formula	symmetry	theory	conventional cell volume (Z = 1) [Å³]	volume per atom [Å³]
Ta5Nb	P2/m	PET-OMAD-S (machine-learned potential)	105.9	17.65